Crystal, Symmetry, Theory, Result
Ni3Cu, Pmmn, DFT-r2SCAN, C44 86.4 GPa; C55 57.9 GPa; C66 59.7 GPa
Y2NiPt3In2, P3m1, DFT-r2SCAN, C11 183 GPa; C12 121 GPa; C13 91.7 GPa; C33 167 GPa; C44 46.7 GPa; C14 5.2 GPa
Rb2Ba3Cu2Sb2S10, C2/m, r²SCAN+rVV10, C44 18.8 GPa; C55 17.7 GPa; C66 16.8 GPa; C15 -4.5 GPa; C25 -1.8 GPa; C35 -7.1 GPa
C4H14N2O6P2Zn2, P2_1/c, r²SCAN+rVV10, C11 36.6 GPa; C12 19.7 GPa; C13 17.4 GPa; C22 45.9 GPa; C23 11.3 GPa; C33 41.8 GPa
Y2NpN4, Pbam, DFT-r2SCAN, C44 115 GPa; C55 51.9 GPa; C66 92.3 GPa
Ca2SnGeSe4, P2/m, r²SCAN+rVV10, C44 48.5 GPa; C55 48.5 GPa; C66 34.8 GPa; C15 -17.2 GPa; C25 17.5 GPa; C35 0.2 GPa
SrCu2GaF8, P-1, DFT-r2SCAN, C44 21.0 GPa; C55 21.9 GPa; C66 34.6 GPa; C14 4.8 GPa; C15 -9.7 GPa; C16 -9.4 GPa
RbAgO, I4/mmm, DFT-r2SCAN, C11 49.9 GPa; C12 23.6 GPa; C13 15.3 GPa; C33 54.0 GPa; C44 7.0 GPa; C66 16.1 GPa
NdTe2Se, Cmcm, r²SCAN+rVV10, C44 15.4 GPa; C55 58.7 GPa; C66 16.0 GPa
urusovite (CuAlO(AsO4)), -, DFT-r2SCAN, C44 32.9 GPa; C55 34.7 GPa; C66 44.2 GPa; C15 7.4 GPa; C25 -14.2 GPa; C35 10.5 GPa
La3YCu2O8, P4mm, DFT-r2SCAN, C11 251 GPa; C12 149 GPa; C13 70.1 GPa; C33 234 GPa; C44 36.2 GPa; C66 122 GPa
Sc2MgHfRh4, R-3m, DFT-r2SCAN, C11 248 GPa; C12 108 GPa; C13 110 GPa; C33 248 GPa; C44 70.7 GPa; C14 4.1 GPa
La6IrTe2, P-62m, r²SCAN+rVV10, C11 87.4 GPa; C12 40.0 GPa; C13 31.8 GPa; C33 90.6 GPa; C44 35.7 GPa
YAlSe3, Pm, r²SCAN+rVV10, C44 19.7 GPa; C55 13.5 GPa; C66 12.2 GPa; C15 4.2 GPa; C25 0.0 GPa; C35 4.5 GPa
La6SiAs2Se3, C2/m, r²SCAN+rVV10, C11 158 GPa; C12 24.4 GPa; C13 28.8 GPa; C22 124 GPa; C23 65.9 GPa; C33 117 GPa
Fe3(AsO4)2(O2)4, P1, r²SCAN+U, C11 76.6 GPa; C12 25.1 GPa; C13 34.0 GPa; C22 59.2 GPa; C23 44.1 GPa; C33 72.6 GPa
Rb3Zr2P5S18, Cc, r²SCAN+rVV10, C11 17.5 GPa; C12 15.6 GPa; C13 8.4 GPa; C22 18.6 GPa; C23 8.5 GPa; C33 39.9 GPa
FeAu3O6, C2/m, r²SCAN+U, C11 201 GPa; C12 114 GPa; C13 142 GPa; C22 280 GPa; C23 92.0 GPa; C33 153 GPa
dicalcium hexaborate (Ca2B6O11), P2_1/c, DFT-r2SCAN, C44 61.1 GPa; C55 51.4 GPa; C66 78.8 GPa; C15 44.6 GPa; C25 15.4 GPa; C35 23.6 GPa
Ba2TaO3N, Cmcm, DFT-r2SCAN, C11 187 GPa; C12 71.1 GPa; C13 67.2 GPa; C22 226 GPa; C23 62.5 GPa; C33 246 GPa
Ti6BAs2, P-62m, DFT-r2SCAN, C11 307 GPa; C12 94.6 GPa; C13 93.1 GPa; C33 240 GPa; C44 116 GPa
FeCoB, Pmma, DFT-r2SCAN, C11 432 GPa; C12 178 GPa; C13 145 GPa; C22 367 GPa; C23 179 GPa; C33 456 GPa
wurtz-kesterite Li2CoSnS4, -, DFT-r2SCAN, C46 0.8 GPa
AgMnO4, P21/c, DFT-r2SCAN, C44 11.6 GPa; C55 15.8 GPa; C66 17.4 GPa; C15 -8.4 GPa; C25 -6.4 GPa; C35 -1.3 GPa